DFT results

rev-vdW-DF2 gives VTiTaGe3 (Imm2) a cell volume V of 206.7 Å³ and a number of formula units Z of 2.

DFT-PBEsol gives CaCo2S4 (Fd-3m) a cell volume V (Z = 8) of 992.4 Å³.

DFT-PBEsol gives monoclinic BiScS3 (P2_1/m) (remark: doubtful: two programs disagree under PBEsol) a cell volume V (Z = 2) of 247.2 Å³ and a volume per atom of 24.72 Å³.

DFT-r2SCAN predicts that monoclinic Ba5Pt (Cm) has a cell volume V of 649.4 Å³ and a number of formula units Z of 2.